InAsO4 (Cmmm) / r2SCAN meta-GGA / unit cell volume: 131.9 Å³ / number of atoms in the cell: 12 / volume per atom: 11.00 Å³
HgThMoSe6 (P21) / r²SCAN+rVV10 / unit cell volume: 915.1 Å³ / number of formula units Z: 4